First-principles data

| Formula | Space group | Theory | Result |
|---|---|---|---|
| trigonal In₃GaSe₃Te | P3m1, #156 | MACE-MPA-0+D3(BJ) (machine-learned potential) | conventional cell volume 238.1 Å³; number of formula units Z 1 |
| orthorhombic IrRh₂Al₄ | Cmmm, #65 | rev-vdW-DF2 | conventional cell volume 208.2 Å³; number of atoms in the cell 14 |
| tetragonal HfTaWB₂ | P4/mbm, #127 | PBEsol | conventional cell volume (20 atoms) 250.0 Å³ |
| tetragonal LaBi₂O₄Cl | P4/mmm, #123 | r²SCAN | conventional cell volume 143.1 Å³; number of atoms in the cell 8 |
| MgAlSi | Pnma | r²SCAN | conventional cell volume 210.1 Å³; number of formula units Z 4 |
| hexagonal U₂OsAl₃ | P6₃/mmc, #194 | r²SCAN | conventional cell volume (12 atoms) 226.1 Å³ |
| rhombohedral Na₃Bi₃ZrS₈ | R3̄m, #166 | MACE-MPA-0 (machine-learned potential) | conventional cell volume (hexagonal axes) 1143 Å³; number of atoms in the cell 45 |
| rhombohedral ZnSe | R3m, #160 | r²SCAN | conventional cell volume (hexagonal axes) 818.6 Å³; number of formula units Z 18 |
| Sn2F3I | Cmcm | PBEsol | conventional cell volume (24 atoms) 522.8 Å³; volume per atom 21.79 Å³ |
| monoclinic Ga₂PSb | Cm, #8 | r²SCAN | conventional cell volume 388.7 Å³; number of formula units Z 4 |
| rhombohedral Ni₂FeCr₃O₈ | R3m, #160 | r²SCAN+U | conventional cell volume (hexagonal axes) 433.4 Å³; number of formula units Z 3 |
| ScInN2 | P-3m1 | r²SCAN | conventional cell volume 144.8 Å³; number of formula units Z 3 |
| hexagonal VMoN₂ | P6̄m2, #187 | PBEsol | conventional cell volume 72.90 Å³; number of atoms in the cell 8 |
| matteuccite (NaH₃SO₅) | - | r²SCAN+D4 | conventional cell volume 418.2 Å³; number of atoms in the cell 40 |
| rhombohedral PdIn | R3̄m, #166 | r²SCAN+SOC | conventional cell volume (hexagonal axes) 109.0 Å³; number of atoms in the cell 6; volume per atom 18.16 Å³ |
| orthorhombic ScPd₅ | Cmmm, #65 | r²SCAN | conventional cell volume (Z = 2) 185.2 Å³ |
| cubic Ba₂ZrSnO₆ | Fm3̄m, #225 | SevenNet-0 (machine-learned potential) | conventional cell volume (Z = 4) 600.4 Å³; volume per atom 15.01 Å³ |
| tetragonal Fr₂KBiH₂F₄ | I4/mmm, #139 | PBEsol | conventional cell volume (20 atoms) 441.0 Å³ |
| trigonal BeAl₂SbAsTe | P3m1, #156 | r²SCAN+rVV10 | conventional cell volume 148.7 Å³; number of formula units Z 1 |
| tetragonal CsTl₄F₅ | I4̄, #82 | PBE | conventional cell volume (20 atoms) 513.0 Å³ |
| orthorhombic Sr₃PrMn₂O₈ | Amm2, #38 | r²SCAN | conventional cell volume (28 atoms) 366.2 Å³ |
| tetragonal MgGa₂GeN₄ | I4̄2m, #121 | r²SCAN | conventional cell volume (16 atoms) 185.1 Å³ |
| ilmenite-type SnTiO₃ | R3̄, #148 | MACE-MPA-0 (machine-learned potential) | conventional cell volume (hexagonal axes, 30 atoms) 484.3 Å³ |
| tetragonal Ba₄Ca₃ | I4/mmm, #139 | r²SCAN | conventional cell volume 793.0 Å³; number of atoms in the cell 14; volume per atom 56.64 Å³ |